Calculated properties

| formula | symmetry | system | theory | remark | result |
|---|---|---|---|---|---|
| Co2 Na4 O5 Rb2 | P42/mnm | - | r²SCAN+U | - | Rb phonon band center 79 cm-1; Na phonon band center 192 cm-1; Co phonon band center 205 cm-1; O phonon band center 331 cm-1 |
| Ga3 I4 Li1 | I4/mmm | - | r²SCAN+rVV10 | - | average net Bader charge per Li atom 0.92 e; average net Bader charge per Ga atom 0.54 e; average net Bader charge per I atom -0.64 e |
| AgCrTe2 | R3m | - | r²SCAN+rVV10 | - | principal component of the electric field gradient at the silver site -8.32 ×10²¹ V/m²; Ag-site field-gradient asymmetry parameter 0.00; principal component of the electric field gradient at the chromium site 1.00 ×10²¹ V/m²; Cr-site field-gradient asymmetry parameter 0.00; modulus of the chromium nuclear quadrupole coupling e²Qq/h 3.64 MHz; highest nuclear quadrupole resonance frequency of chromium 1.82 MHz |
| low quartz (SiO2) | - | Sn_Si-Mg_Si associate | r2SCAN | the host may rearrange around Mg_Si–Sn_Si(0); the host may rearrange around Mg_Si(0) | pairing energy for Mg_Si[0] + Sn_Si[0] ⇌ (Mg_Si-Sn_Si)[0] (energy released on pairing) 1.16 eV |
| Ca2 Mn3 O12 Sr2 Ti1 | Pm | - | r²SCAN+U | - | occupation n_3d per Mn atom 4.8; occupied Mn 3d band centre relative to the VBM -4.09 eV; occupation n_3d per Ti atom 2.0; occupied Ti 3d band centre relative to the VBM -3.32 eV; occupation n_2p per O atom 5.1; occupied O 2p band centre relative to the VBM -2.32 eV |
| Al2 Au3 Mg1 | P4/mmm | - | r2SCAN | - | N(EF) 0.27 per eV per atom |
| H1 Hf1 Sb1 | P-6m2 | - | r2SCAN | - | occupation n_5d per Hf atom 3.2; occupied Hf 5d band centre relative to the VBM -3.43 eV; occupation n_5s per Sb atom 1.5; occupied Sb 5s band centre relative to the VBM -9.97 eV; occupation n_5p per Sb atom 3.6; occupied Sb 5p band centre relative to the VBM -3.13 eV |
| Lu1 Mo5 | P4/mmm | - | PBEsol | without LO-TO splitting | highest Γ-point phonon frequency 262 cm-1 |
| Al2 Fe3 Ga1 | P4/mmm | (001)-plane biaxial strain: -2.4% | PBEsol | - | unit cell dimension a 2.782 Å; c-axis length 8.775 Å; mass density 7.118 g cm⁻³; ⟨dNN⟩ 2.444 Å; d_min(Ga–first shell) 2.448 Å; distance from Ga to its farthest first-shell neighbor 2.448 Å |
| Ga6 Ni1 Rh5 | C2/m | - | r2SCAN | - | CIELAB lightness 73; a* value 1; b* value -1; metric chroma C*ab 2 |
| Zr2MoAu | Fm-3m | +1% biaxial strain in the (001) plane | r2SCAN | - | density of states N(E) averaged over approximately EF ± 0.2 eV 0.776 states/eV per atom; mean carrier speed at the Fermi energy 4.150 10⁵ m/s; strain energy 2.072 meV per atom; mean biaxial stress (tension positive) 1.808 GPa |
| Bi4Te4SeS | P2/m | -2.25% uniaxial strain along [010] | optB88-vdW | - | computed band gap Eg 0.43 eV |
| Ca1 Ir5 Sc4 | P4/mmm | - | r2SCAN | - | optical absorption per unit volume of a small spherical particle in water between 400 and 700 nm 26 μm²/μm³; optical absorption per unit volume of a small spherical particle in water between 700 and 1350 nm 3.6 μm²/μm³ |
| TiO2(100) (P42/mnm) on top of tetragonal AgYTe2(100) | - | - | r²SCAN+rVV10 | - | work of separation 0.73 J/m²; shortest distance across the interface 2.16 Å; interface dipole potential -0.19 eV |
| Br3 Fr1 Mn1 | P63/mmc | - | r²SCAN+U+rVV10 | - | magnetic moment 0.00 Bohr magnetons per atom |
| Ag2 Rb2 Se1 Te1 | P-6m2 | - | PBEsol | - | lowest zone-center optical phonon frequency (negative if imaginary) 38.04 cm-1 |
| Cd2 Mg1 Se3 | Imm2 | - | HSE06 | - | computed band gap Eg 2.16 eV |
| In9 Ni4 Sm11 | Cmmm | neutral V_Ni defect, in the nickel-rich limit | r2SCAN | - | energy of formation 0.75 eV |
| Al4 Au3 Sn1 Y2 | P-4m2 | - | r2SCAN | - | electronic density of states N(EF) with SO coupling 0.30 per eV per atom |
| RbCrCl3 | C2/c | - | r²SCAN+U+rVV10 | - | conduction-band effective mass 6.30 m₀ |
| O5 Sn3 Te1 | Pmn21 | - | r²SCAN+rVV10 | - | magnetic moment 0.00 Bohr magnetons per atom |
| Ag1 Al2 Cu1 O4 | P-6m2 | - | r2SCAN | - | modulus of elasticity in shear 71.6 GPa; Young's modulus E 190 GPa; Poisson ratio (ν) 0.33; mass density 5.75 g cm⁻³; bulk modulus B 176 GPa; universal anisotropy index A^U 5.1 |
| SrSn(PO4)2 | C2/c | interstitial H | HSE06 | - | transition level (+1/−1) above Ev 4.27 eV; transition level (+1/−1) below Ec 1.55 eV |
| trigonal La2O2Se(0001) on top of rhombohedral Al2O3(01-12), lattice match 2 | - | - | r²SCAN+rVV10 | - | work of separation 2.18 J/m²; shortest distance across the interface 1.83 Å; interface dipole potential -1.48 eV |